Computed values

Task: estimate the DFT (r2SCAN) result for orthorhombic Mo2Ir5Pd in #38.
Answer: 450 nm reflectance 64 %, 550 nm reflectance 62 %, 633 nm reflectance 62 % and 650 nm reflectance 62 %